With DFT (r2SCAN), we obtain for Zr₆RhBi in Pm3̄ a unit-cell volume (Z = 1) of 171.4 Å³ and a volume per atom of 21.43 Å³.
Calculations on Ca₃Mg₂Zn in P4/mmm with DFT (r2SCAN) yield a cell volume of 173.3 Å³ and a number of formula units Z of 1.
Calculations on Li3O in P-31m with DFT (PBEsol) yield a conventional cell volume (8 atoms) of 115.1 Å³ and a volume per atom of 14.38 Å³.
Calculations on CrMnAl in P3m1 with DFT (r2SCAN) yield a cell volume of 42.39 Å³, a number of atoms in the cell of 3 and a volume per atom of 14.13 Å³.
With hybrid DFT (HSE06), we obtain for Mg₃CdCu₂ in P4/mmm (remark: doubtful: it relaxed to a cell whose proportions differ from the given one's by over 8%) a unit cell volume of 105.5 Å³ and a number of atoms in the cell of 6.
With SevenNet-0 (machine-learned potential), we obtain for SnO₂ in P6₃22 a unit cell volume of 295.3 Å³ and a number of atoms in the cell of 12.
Calculations on RbFeCl₃ in P6₃/mmc with MACE-MPA-0 (machine-learned potential) yield a cell volume of 263.9 Å³ and a number of formula units Z of 2.
With DFT (PBEsol), we obtain for Ca₃GeO in Imma a cell volume V of 408.0 Å³ and a number of formula units Z of 4.
With hybrid DFT (HSE06), we obtain for YZnPO in R-3m a volume of the conventional unit cell (hexagonal axes) of 395.3 Å³ and a number of formula units Z of 6.
Calculations on FrLiTe in P4/nmm with DFT (PBEsol) yield a unit-cell volume of 209.1 Å³, a number of atoms in the cell of 6 and a volume per atom of 34.86 Å³.
With mBEEF, we obtain for Ta₄SnC₂Te in P6̄m2 a volume of the conventional unit cell of 124.2 Å³, a number of atoms in the cell of 8 and a volume per atom of 15.52 Å³.
Calculations on SnSi₂ in Cm with DFT (LDA) yield a conventional cell volume of 565.6 Å³ and a number of atoms in the cell of 24.
Calculations on LiMgPtSb in F4̄3m with DFT (r2SCAN) yield a volume of the conventional unit cell of 272.2 Å³, a number of atoms in the cell of 16 and a volume per atom of 17.01 Å³.
With PET-OMat-S (machine-learned potential), we obtain for BiCoS₃ in P4mm (remark: doubtful: it relaxed to a cell whose proportions differ from the given one's by over 8%) a unit-cell volume of 101.9 Å³ and a number of formula units Z of 1.
With DFT (PBEsol), we obtain for ZrRuOsAl in F4̄3m a volume of the conventional unit cell of 243.8 Å³ and a number of atoms in the cell of 16.
Calculations on GaAl3P2As2 in Pmm2 with DFT (LDA) yield a cell volume of 169.5 Å³ and a number of formula units Z of 1.